formula, symmetry, functional, result
Zn5HgTe6, "Cm, #8", r2SCAN, unit cell volume 710.3 Å³; number of formula units Z 2
SrCaMgPAs, Cmc21, r2SCAN+D3(BJ), unit cell volume (Z = 4) 507.9 Å³; volume per atom 25.40 Å³
Ga4InPSb4, "I-4, #82", PET-MAD-S 1.6 (machine-learned potential), unit cell volume (20 atoms) 558.7 Å³; volume per atom 27.93 Å³
TaZnO3F, "Amm2, #38", r2SCAN, unit cell volume (Z = 2) 138.4 Å³; volume per atom 11.53 Å³
Sn2SSe, "R-3m, #166", PET-OMAD-S (machine-learned potential), unit cell volume (hexagonal axes) 299.1 Å³; number of atoms in the cell 12
Ti2SnSiO8, "Cmm2, #35", SevenNet-0+D3(BJ) (machine-learned potential), unit cell volume (24 atoms) 246.9 Å³
Zr9C8Sb2, "P-6m2, #187", r2SCAN, unit cell volume (38 atoms) 585.6 Å³
Cd3ZnTe4, P-4m2, PBEsol, unit cell volume (8 atoms) 260.6 Å³
InTl2Hg, "Cmmm, #65", r2SCAN, unit cell volume (Z = 2) 227.3 Å³; volume per atom 28.41 Å³
Tl6SeI4, P4/mnc, r2SCAN, unit cell volume 858.9 Å³; number of formula units Z 2
Fe2NbTa, "Fm-3m, #225", r2SCAN, unit cell volume 231.4 Å³; number of atoms in the cell 16
HfSi4C5, "R3m, #160", MACE-MPA-0 (machine-learned potential), "unit cell volume (hexagonal axes, Z = 3) 350.8 Å³"
Zn2Pd3CdMg2, "Immm, #71", HISS, unit cell volume (Z = 2) 253.2 Å³
GeBiSbSe4, "I-4m2, #119", r2SCAN, unit cell volume (14 atoms) 378.6 Å³
Sr(NO3)2, P21/c, r2SCAN+rVV10, unit cell volume 475.2 Å³; number of formula units Z 4; volume per atom 13.20 Å³
SnSrF6, "R-3, #148", PET-MAD-S 1.6 (machine-learned potential), unit cell volume (hexagonal axes) 315.7 Å³; number of atoms in the cell 24; volume per atom 13.15 Å³